Simulation summary

orthorhombic PbB4O7 (space group Pmn21); HSE06; calculated minimum direct energy gap: 6.32 eV; calculated band gap with SOC: 5.06 eV; calculated lowest direct energy gap with spin–orbit effects: 5.64 eV